First-principles data

Zr₅Sb (space group No. 12)
functional: r2SCAN
plasma frequency: 3.07 eV
rms Fermi velocity: 2.92 ×10⁵ m/s
resistivity times mean free path: 16.5 ×10⁻¹⁶ Ω m²
lowest plasma frequency: 2.78 eV
highest plasma frequency: 3.43 eV
resistivity times mean free path along best axis: 12.9 ×10⁻¹⁶ Ω m²